r2SCAN+rVV10 predicts that rhombohedral Ho2 I2 Si1 [R-3m, No. 166] has a conventional cell volume (hexagonal axes) of 474.0 Å³ and a number of formula units Z of 3. DFT-PBEsol gives orthorhombic Cu3 Ni1 Ru5 [Imm2, No. 44] a conventional cell volume (18 atoms) of 224.1 Å³. PBE+D4 gives rock-salt NaCl [Fm-3m, No. 225] a conventional cell volume of 182.0 Å³ and a number of atoms in the cell of 8. DFT-r2SCAN predicts that monoclinic Cd3 Se1 Te3 Zn1 [Cm, No. 8] has a conventional cell volume of 509.6 Å³ and a number of formula units Z of 2. SevenNet-l3i5 (machine-learned potential) gives trigonal ordered AgGa0.5Al0.5O2 [P-3m1, No. 164] a conventional cell volume (8 atoms) of 95.64 Å³ and a volume per atom of 11.96 Å³. PBE+D3(BJ) gives VReS2Te2 [P-6m2] a conventional cell volume (6 atoms) of 112.7 Å³. MACE-MPA-0 (machine-learned potential) predicts that ScNbO4 [Pmn21] has a conventional cell volume of 144.6 Å³ and a number of formula units Z of 2. HSEsol gives tetragonal Ag1 K1 Te1 [P4/nmm, No. 129] a conventional cell volume of 177.4 Å³ and a number of atoms in the cell of 6. DFT-r2SCAN predicts that tetragonal Rh8 W1 [I4/mmm, No. 139] has a conventional cell volume of 250.2 Å³ and a number of atoms in the cell of 18. r2SCAN+rVV10 predicts that orthorhombic Ag1 Na1 Se3 U1 [Cmcm, No. 63] has a conventional cell volume (24 atoms) of 605.5 Å³. DFT-r2SCAN gives orthorhombic Ir2 Nb3 Zr3 [Pmm2, No. 25] a conventional cell volume of 146.3 Å³, a number of atoms in the cell of 8 and a volume per atom of 18.28 Å³. DFT-PBEsol gives Ruddlesden–Popper K2SrTa2O7 a conventional cell volume (Z = 2) of 342.1 Å³.